DFT results

| Formula | Symmetry | System | Theory | Result |
|---|---|---|---|---|
| Ni15PtAl4 | P4/mmm | - | DFT-r2SCAN | volume dependence of the magnetic moment, ∂ln m/∂ln V 1.51; modulus of hydrostatic compression 204 GPa |
| defect chalcopyrite MnGa2S4 | - | - | r²SCAN+rVV10 | heat of formation -0.92 eV/atom |
| SrPt3Rh4O12 | #204 | - | DFT-HSE06 | largest unsigned sphere-projected magnetic moment among platinum sites 0.34 μ_B |
| Ag4P2S7 | #15 | silver interstitial (Ag_i) | DD-RSH-CAM | (-/+) CTL above the VBM 2.19 eV; (-/+) CTL below the CBM 1.21 eV |